According to r2SCAN with HSE06 band edges, an interstitial tantalum atom (Ta_{i}) in m-ZrO2 (remark: further charges may be stable) has a zero-phonon line for electron capture in charge state +5 of 2.96 eV, a d_FC (electron capture, initial charge state +5) of 0.94 eV, a mean energy of the phonons coupled to electron capture by a center of charge +5 of 71 meV, a lower bound on the Huang–Rhys factor S for electron capture in charge state +5 of 13.2 and an emission maximum assuming radiative electron capture by a center of charge +5 of 2.02 eV.
At the r2SCAN level, Y6NSe3S2 in C2/m shows an imaginary part of the dielectric constant due to interband transitions at 3 eV of 2.7 and an imaginary part of the dielectric constant due to interband transitions at 5 eV of 6.4.
At the r2SCAN + SOC level, electrons in Ca3SiN3F in C2/c shows a thermoelectric power at 900 K and a carrier density of 1e+18 cm⁻³ of -571 μV/K, a thermoelectric power at 900 K and a carrier density of 1e+19 cm⁻³ of -375 μV/K, a thermoelectric power at 900 K and a carrier density of 1e+20 cm⁻³ of -196 μV/K and a thermoelectric power at 900 K and a carrier density of 1e+21 cm⁻³ of -94 μV/K.
At the r2SCAN with HSE06 band edges level, chromium at the tin position (Cr_{Sn}) in BeZnSn2As4 in I-4 (Wyck. 2d, x/a = 0, y/b = 0.5, z/c = 0.75) shows a zero-phonon line for electron capture in charge state 0 of 0.70 eV, a d_FC (electron capture, initial charge state 0) of 0.18 eV, a mean energy of the phonons coupled to electron capture by a center of charge 0 of 25 meV, a lower bound on the Huang–Rhys factor S for electron capture in charge state 0 of 7.0, a classical electron capture barrier ΔE_b (initial charge 0) of 0.38 eV and an emission maximum assuming radiative electron capture by a center of charge 0 of 0.52 eV.
According to r2SCAN+rVV10, Ba2Bi3 (011) in Immm (half a plane of Bi termination above Ba) has a surface energy γ of 0.53 J/m^2.
At the r2SCAN level, Zr4PdCu3 in Pmm2 shows a plasma frequency ω_p of 2.29 eV, an rms band velocity at the Fermi level of 2.22 ×10⁵ m/s, a ρ_0λ product of 23.4 ×10⁻¹⁶ Ω m², a plasma frequency along the direction where it is lowest of 1.55 eV, a largest principal value of ω_p of 2.92 eV and a resistivity scaling figure of merit ρλ for the best axis of 15.9 ×10⁻¹⁶ Ω m².
At the r2SCAN+rVV10 shifted to the HSE06 gap level, C12H34Cl2N2O2 in P-1 shows a refractive index in the long-wavelength limit of 1.57, an electronic contribution to the dielectric constant of 2.47, a real part of the complex refractive index at 589 nm of 1.59, a birefringence Δn at long wavelengths of 0.015, a 589 nm birefringence of 0.015 and an Abbe number of 63.
At the r2SCAN level, Zn2TeF8 in C2/m shows an electron occupation of the 2p subshell per fluorine atom of 5.7 and an occupied F 2p band center relative to the valence band maximum of -3.98 eV.